Calculated properties

Within r2SCAN with HSE06 band edges, N at the S position (N$_{\mathrm{S}}$) in monoclinic ordered CuGa$_{0.5}$Al$_{0.5}$SeS (C2, monoclinic) (in the growth that favours it most) (remark: further charges may be stable) is found to have a formation energy with Fermi level at valence band top (charge 0) of 2.38 eV and a formation energy with Fermi level at valence band top (charge -1) of 2.85 eV. Within r2SCAN with HSE06 band edges, a H interstitial (H$_{\mathrm{i}}$) in monoclinic Ba$_{2}$Ti$_{4}$O$_{9}$F$_{2}$ (C2/m, monoclinic) (in the growth that favours it most) (remark: further charges may be stable) is found to have a formation energy with Fermi level at valence band top (charge +1) of -2.15 eV and a formation energy with Fermi level at valence band top (charge -1) of 6.14 eV.